Computed values

Task: estimate the r2SCAN meta-GGA result for amorphous SiO2/largely crystalline HfO2 with a mixed oxide layer of 50% Dy and 50% Ti (remark: a learned potential made the glass).
Answer: threshold voltage shift ΔV_th -0.219 V, thickness increase 2.481 Å and energy per cation relative to the crystalline oxide -0.028 eV

Task: estimate the r2SCAN meta-GGA result for amorphous SiO2/largely crystalline HfO2 with a mixed oxide layer of 50% Dy and 50% Nb (remark: a learned potential made the glass).
Answer: threshold voltage shift ΔV_th -0.308 V, thickness increase 2.955 Å and energy per cation relative to the crystalline oxide -0.120 eV

Q: What does r2SCAN meta-GGA give for a-SiO2/(Sc,W)O_x/a-HfO2 (Sc:W = 75:25 in the interlayer) (remark: a learned potential made the glass)?
A: The threshold voltage shift ΔV_th is -0.110 V, the thickness increase is 2.68 Å and the energy per cation relative to the crystalline oxide is 0.209 eV.